crystal, symmetry, functional, bulk modulus B [GPa]
V₂W₂O₁₁, "R-3m, No. 166", r2SCAN+U, 53
TbPO4, I41/amd, "r2SCAN, under hydrostatic pressure", 148
VO₂Cl, "Pnma, No. 62", r2SCAN+rVV10, 24
Zr₄N, "Pm-3m, No. 221", DFT-r2SCAN, 137
Ca2Ir2Ge, C2/c, DFT-r2SCAN, 100
C₁₅H₁₄ON₂, "P-1, No. 2", r2SCAN+D4, 12
Ni₃Sn₄, "C2/m, No. 12", BLYP, 75
Mg₅Zn, "Pmma, No. 51", DFT-r2SCAN, 43